Computed values

r2SCAN meta-GGA gives Ca3RhO6 in R-3 (at 600 K) a phonon thermal conductivity along the a axis of 3.8 W m-1 K-1, a κ_lat (b axis) of 3.8 W m-1 K-1 and a κ_L,c of 3.3 W m-1 K-1.

r2SCAN meta-GGA gives rhombohedral MgIn2TiO6 in #146 (600 K) a lattice thermal conductivity κ_L of 4.0 W m-1 K-1, a phonon thermal conductivity of the isotopically pure crystal of 4.0 W m-1 K-1, a phonon thermal conductivity κ_ph in grains of size 100 nm of 2.9 W m-1 K-1, a lattice thermal diffusivity of 1.2 mm²/s, a C_V of 3.38 MJ/(m³ K) and an anharmonic phonon line width in % of frequency (heat-capacity-weighted average) of 4.8.

r2SCAN meta-GGA gives tetragonal BaNb7O9 in #123 (600 K) (remark: metallic, and in good metals electrons carry most of the heat; by r2SCAN, their part is 20 W/(m K) at 300 K; the lattice part leaves out scattering by electrons, so may be too high) a lattice thermal conductivity κ_L of 6.1 W m-1 K-1, a phonon thermal conductivity of the isotopically pure crystal of 6.2 W m-1 K-1, a phonon thermal conductivity κ_ph in grains of size 100 nm of 5.1 W m-1 K-1, a lattice thermal diffusivity of 2.0 mm²/s, a C_V of 3.02 MJ/(m³ K) and an anharmonic phonon line width in % of frequency (heat-capacity-weighted average) of 1.5.

r2SCAN meta-GGA gives tetragonal AgZn2AlS4 in #121 (600 K) a phonon thermal conductivity along the a axis of 2.0 W m-1 K-1, a κ_lat (b axis) of 2.0 W m-1 K-1 and a κ_L,c of 1.5 W m-1 K-1.

r2SCAN meta-GGA predicts that hexagonal MoIr3 in #194 (600 K) (remark: metallic, and in good metals electrons carry most of the heat; by r2SCAN, their part is 50 W/(m K) at 300 K; the lattice part leaves out scattering by electrons, so may be too high) has a lattice thermal conductivity κ_L of 7.1 W m-1 K-1, a phonon thermal conductivity of the isotopically pure crystal of 7.3 W m-1 K-1, a phonon thermal conductivity κ_ph in grains of size 100 nm of 5.8 W m-1 K-1, a lattice thermal diffusivity of 2.5 mm²/s, a C_V of 2.84 MJ/(m³ K) and an anharmonic phonon line width in % of frequency (heat-capacity-weighted average) of 0.73.

r2SCAN meta-GGA gives hexagonal CaGa2P2 in #194 (300 K) a phonon thermal conductivity along the a axis of 11 W m-1 K-1, a κ_lat (b axis) of 11 W m-1 K-1 and a κ_L,c of 7.8 W m-1 K-1.

r2SCAN+U gives rhombohedral MnZrO3 in #161 (300 K) a lattice thermal conductivity κ_L of 7.1 W m-1 K-1, a phonon thermal conductivity of the isotopically pure crystal of 7.2 W m-1 K-1, a phonon thermal conductivity κ_ph in grains of size 100 nm of 4.5 W m-1 K-1, a lattice thermal diffusivity of 2.6 mm²/s, a C_V of 2.72 MJ/(m³ K) and an anharmonic phonon line width in % of frequency (heat-capacity-weighted average) of 2.6.

r2SCAN meta-GGA predicts that rhombohedral CaSnF6 in #148 (300 K) has a lattice thermal conductivity κ_L of 1.3 W m-1 K-1, a phonon thermal conductivity of the isotopically pure crystal of 1.3 W m-1 K-1, a phonon thermal conductivity κ_ph in grains of size 100 nm of 1.2 W m-1 K-1, a lattice thermal diffusivity of 0.65 mm²/s, a C_V of 2.04 MJ/(m³ K) and an anharmonic phonon line width in % of frequency (heat-capacity-weighted average) of 7.5.

r2SCAN+rVV10 predicts that monoclinic K2BiScTe4 in #10 (300 K) has a phonon thermal conductivity along the a axis of 2.0 W m-1 K-1, a κ_lat (b axis) of 2.3 W m-1 K-1 and a κ_L,c of 1.4 W m-1 K-1.

r2SCAN meta-GGA predicts that rhombohedral TeO3 in #167 (300 K) has a phonon thermal conductivity along the a axis of 51 W m-1 K-1, a κ_lat (b axis) of 51 W m-1 K-1 and a κ_L,c of 79 W m-1 K-1.

r2SCAN+U gives SrVO(PO4) in C2/c (at 600 K) a lattice thermal conductivity κ_L of 2.3 W m-1 K-1, a phonon thermal conductivity of the isotopically pure crystal of 2.3 W m-1 K-1, a phonon thermal conductivity κ_ph in grains of size 100 nm of 2.1 W m-1 K-1, a lattice thermal diffusivity of 0.76 mm²/s, a C_V of 3.03 MJ/(m³ K) and an anharmonic phonon line width in % of frequency (heat-capacity-weighted average) of 4.4.

r2SCAN meta-GGA gives cubic ZrRuIrGa in #216 (600 K) a lattice thermal conductivity κ_L of 5.4 W m-1 K-1, a phonon thermal conductivity of the isotopically pure crystal of 5.5 W m-1 K-1, a phonon thermal conductivity κ_ph in grains of size 100 nm of 4.3 W m-1 K-1, a lattice thermal diffusivity of 2.1 mm²/s, a C_V of 2.63 MJ/(m³ K) and an anharmonic phonon line width in % of frequency (heat-capacity-weighted average) of 1.1.